- monoclinic HfS₃ (hafnium trisulfide) in #11, +2% uniaxial strain along [100]: rVV10 lowest Γ-point phonon frequency excluding acoustic modes (imaginary reported as negative) 64.34 1/cm
- tetragonal Al₃CuP₂Te₂ in #115: PBEsol lowest Γ-point phonon frequency excluding acoustic modes (imaginary reported as negative) 50.03 1/cm
- PtCuPS2 in Cmc21: PET-OMat-S (machine-learned potential) lowest Γ-point phonon frequency excluding acoustic modes (imaginary reported as negative) 82.77 1/cm
- monoclinic SnAuAg₄ in #5: PBEsol lowest Γ-point phonon frequency excluding acoustic modes (imaginary reported as negative) 60.69 1/cm
- hexagonal CdSnSeTe in #186: rVV10 lowest Γ-point phonon frequency excluding acoustic modes (imaginary reported as negative) 12.04 1/cm
- rhombohedral Zn₄HgS₃Se₂ in #160: PBEsol lowest Γ-point phonon frequency excluding acoustic modes (imaginary reported as negative) 21.98 1/cm
- monoclinic Mg₂V₂O₇ (magnesium pyrovanadate) in #12, -1.5% biaxial strain in the (100) plane, other dimensions held: r2SCAN lowest Γ-point phonon frequency excluding acoustic modes (imaginary reported as negative) 65.53 1/cm, average high-frequency dielectric constant 4.089, directionally averaged long-wavelength refractive index 2.022
- tetragonal Cu₂TiCaGe in #119: HSE06 lowest Γ-point phonon frequency excluding acoustic modes (imaginary reported as negative) 115.2 1/cm
- BaSr3Cl4I4 in I4mm, on the lattice of BaSr3Cl4Br4: r2SCAN lowest Γ-point phonon frequency excluding acoustic modes (imaginary reported as negative) 29.39 1/cm, average high-frequency dielectric constant 3.552, directionally averaged long-wavelength refractive index 1.885, birefringence n∥ − n⊥ relative to the optic axis -0.059
- orthorhombic Ag₃Pd₅ in #65, +1.6% uniaxial strain along [010], other dimensions held: r2SCAN lowest Γ-point phonon frequency excluding acoustic modes (imaginary reported as negative) 84.70 1/cm
- trigonal MoTlLiF₆ in #149: r2SCAN lowest Γ-point phonon frequency excluding acoustic modes (imaginary reported as negative) -1148 1/cm
- cubic BiLi₂Rb in #225: LDA lowest Γ-point phonon frequency excluding acoustic modes (imaginary reported as negative) 82.81 1/cm
- rhombohedral MoTa₄ in #166, +2.25% uniaxial strain along [11-20], other dimensions held: PBEsol lowest Γ-point phonon frequency excluding acoustic modes (imaginary reported as negative) 119.3 1/cm
- MAX-phase GaMn₂C: HSE06 lowest Γ-point phonon frequency excluding acoustic modes (imaginary reported as negative) 83.77 1/cm
- B20 RuGe in P213: SevenNet-0 (machine-learned potential) lowest Γ-point phonon frequency excluding acoustic modes (imaginary reported as negative) 65.03 1/cm
- monoclinic Cu₅Co in #12: MACE-MPA-0 (machine-learned potential) lowest Γ-point phonon frequency excluding acoustic modes (imaginary reported as negative) 110.9 1/cm
- cubic Ni₄RuTa in #216: PBEsol lowest Γ-point phonon frequency excluding acoustic modes (imaginary reported as negative) 108.5 1/cm
- TaF4 in I4/mmm, -2% biaxial strain in the (001) plane: rVV10 lowest Γ-point phonon frequency excluding acoustic modes (imaginary reported as negative) 118.7 1/cm
- tetragonal Bi₂OS₂ in #129, -1.5% biaxial strain in the (110) plane: rVV10 lowest Γ-point phonon frequency excluding acoustic modes (imaginary reported as negative) 24.40 1/cm
- tetragonal SnGe₂SiO₈ in #81: r2SCAN+D3(BJ)-ATM lowest Γ-point phonon frequency excluding acoustic modes (imaginary reported as negative) 34.87 1/cm, average high-frequency dielectric constant 2.599, directionally averaged long-wavelength refractive index 1.612, birefringence n∥ − n⊥ relative to the optic axis 0.037
- trigonal Ga₂Al₂P₃As in #156: HSE06 lowest Γ-point phonon frequency excluding acoustic modes (imaginary reported as negative) 65.46 1/cm
- cubic SiC₂N₄ in #224, at 4 GPa: PBEsol lowest Γ-point phonon frequency excluding acoustic modes (imaginary reported as negative) -150.7 1/cm, average high-frequency dielectric constant 2.624, directionally averaged long-wavelength refractive index 1.620, birefringence n∥ − n⊥ relative to the optic axis 0.000
- orthorhombic Ti₃Se in #63: r2SCAN lowest Γ-point phonon frequency excluding acoustic modes (imaginary reported as negative) 102.9 1/cm
- trigonal ordered WSe₁.₅Te₀.₅ in #156, +1.5% biaxial strain in the (0001) plane: r2SCAN+rVV10 lowest Γ-point phonon frequency excluding acoustic modes (imaginary reported as negative) 21.44 1/cm